low quartz (silica), C substitutional on O paired with a Ga substitutional on Si by DFT-HSE06 (remark: C_O–Ga_Si(-3) may not be converged; C_O–Ga_Si can rearrange into a lower defect; shallow levels aren't counted) → most negative stable charge state -3 e
baddeleyite-type hafnium oxide, In substitutional on Hf paired with an interstitial F atom by DFT-HSE06 (remark: In_Hf–F_i can rearrange into a lower defect; shallow levels aren't counted) → most negative stable charge state -2 e
4H-silicon carbide, B substitutional on C paired with an interstitial F atom by DFT-HSE06 (remark: shallow levels aren't counted) → most negative stable charge state -2 e